crystal, space group, method, number of electrons in occupied 5s states per Te atom, occupied Te 5s band center relative to the Fermi level [eV], number of electrons in occupied 5p states per Te atom, occupied Te 5p band center relative to the Fermi level [eV]
FeSbTe, Pmn21, r2SCAN, 1.8, -12.22, 4.2, -4.02